Computed values

| formula | symmetry | system | method | band gap of the HSE06 run from which G0W0 starts [eV] |
|---|---|---|---|---|
| Fe2AlVO6 | R3 | start: HSE06 | DFT (HSE06) | 1.94 |